Computed values

CaSn5 in P6/mmm by r2SCAN meta-GGA → hyperbolic bandwidth 0.00 eV, average interband contribution to Im(ε) in the 800–2500 nm range 68
KPt6AgB2 in P6/mmm by r2SCAN meta-GGA → hyperbolic bandwidth 0.00 eV, average interband contribution to Im(ε) in the 800–2500 nm range 29
Sr2Pd4Ga3Al in P-4m2 by r2SCAN meta-GGA → hyperbolic bandwidth 0.00 eV, average interband contribution to Im(ε) in the 800–2500 nm range 43
La3U2Tc4 in C2/m by r2SCAN meta-GGA → hyperbolic bandwidth 0.00 eV, average interband contribution to Im(ε) in the 800–2500 nm range 53
BaCa5Ag6 in Cmmm by r2SCAN meta-GGA → hyperbolic bandwidth 0.00 eV, average interband contribution to Im(ε) in the 800–2500 nm range 14
Hf2Ru3Ir3 in Pmmm by r2SCAN meta-GGA → hyperbolic bandwidth 0.00 eV, average interband contribution to Im(ε) in the 800–2500 nm range 51
ZnAlSn2As4 in I-42m by r2SCAN+rVV10 → hyperbolic bandwidth 0.00 eV, average interband contribution to Im(ε) in the 800–2500 nm range 5.7
Li2PtP in R3m by r2SCAN meta-GGA → hyperbolic bandwidth 0.81 eV, average interband contribution to Im(ε) in the 800–2500 nm range 6.9